Computed values

crystal & symmetry & theory & remark & result \\
\hline
Ga$_2$InSb$_3$ & P3m1, no. 156 & DFT-PBEsol & - & volume of the conventional unit cell 367.2 Å³; number of formula units Z 2 \\
Sr2AuGa2 & C2/m & DFT-r2SCAN & - & unit-cell volume 552.6 Å³; number of atoms in the cell 20; volume per atom 27.63 Å³ \\
SiGe & Fmmm, no. 69 & DFT-PBEsol & - & unit-cell volume 360.3 Å³; number of formula units Z 8 \\
AtBr$_2$Cl & Cmc2$_1$, no. 36 & optB88-vdW & - & cell volume V 538.0 Å³; number of atoms in the cell 16 \\
Zr$_2$SeS & Imm2, no. 44 & PET-MAD-S 1.6 (machine-learned potential) & - & unit cell volume 153.6 Å³; number of formula units Z 2 \\
chalcopyrite InCuSe$_2$ & I-42d, no. 122 & DFT-PBE & - & unit cell volume 407.2 Å³; number of formula units Z 4; volume per atom 25.45 Å³ \\
TaNi6Cu5 & P2/m & EAM (force field) & - & conventional cell volume (12 atoms) 139.2 Å³; volume per atom 11.60 Å³ \\
Ni$_3$CoTaZr & R3m, no. 160 & SevenNet-0 (machine-learned potential) & - & unit-cell volume (hexagonal axes, Z = 3) 240.5 Å³; volume per atom 13.36 Å³ \\
AlAsSiSe & P3m1, no. 156 & DFT (LDA) & - & volume of the conventional unit cell 92.34 Å³; number of atoms in the cell 4; volume per atom 23.09 Å³ \\
WTiMn$_2$O$_6$ & R3, no. 146 & DFT-r2SCAN & - & volume of the unit cell (hexagonal axes, Z = 3) 327.9 Å³ \\
Rh$_2$CaSi & P6$_3$/mmc, no. 194 & DFT-r2SCAN & - & unit-cell volume (24 atoms) 400.1 Å³ \\
Al$_2$Co$_4$MoTa & P4/mmm, no. 123 & EAM (force field) & - & unit cell volume (8 atoms) 109.6 Å³ \\
Zr2RhAu6 & C2/m & PET-OMat-S (machine-learned potential) & - & unit cell volume (18 atoms) 326.9 Å³ \\
Heusler Ru2MnGa & Fm-3m & SevenNet-l3i5 (machine-learned potential) & not the ground state & unit cell volume (16 atoms) 216.4 Å³; volume per atom 13.53 Å³ \\
VHf$_4$N$_5$ & R-3m, no. 166 & DFT-PBEsol & - & volume of the conventional unit cell (hexagonal axes) 323.4 Å³; number of atoms in the cell 30; volume per atom 10.78 Å³ \\
β-AgI & P63mc & PET-OMAD-S+D3(BJ) (machine-learned potential) & - & unit cell volume (Z = 2) 129.0 Å³ \\
BaHBrCl & Pm, no. 6 & MACE-MPA-0 (machine-learned potential) & - & unit-cell volume 225.0 Å³; number of atoms in the cell 8; volume per atom 28.12 Å³ \\
CoTa$_4$Si & P4/nbm, no. 125 & DFT-r2SCAN & - & unit cell volume (12 atoms) 188.5 Å³; volume per atom 15.71 Å³ \\
KPbFe2Cl8 & P1 & r2SCAN+U+rVV10 & - & conventional cell volume 333.7 Å³; number of formula units Z 1 \\
MnLuC & P4$_2$/mmc, no. 131 & DFT-PBEsol & - & cell volume (6 atoms) 86.22 Å³; volume per atom 14.37 Å³ \\
Sn$_2$AsI & R-3m, no. 166 & DFT-r2SCAN & - & volume of the unit cell (hexagonal axes, 12 atoms) 371.8 Å³ \\
In2Al2PAs3 & P3m1 & PET-MAD-S 1.6 (machine-learned potential) & - & volume of the conventional unit cell (8 atoms) 199.5 Å³ \\
ScBN$_2$ & Pna2$_1$, no. 33 & DFT (LDA) & - & unit cell volume 141.2 Å³; number of atoms in the cell 16 \\
Pt3FeNi4 & Pmm2 & MACE-MPA-0 (machine-learned potential) & - & volume of the unit cell (8 atoms) 104.5 Å³; volume per atom 13.07 Å³ \\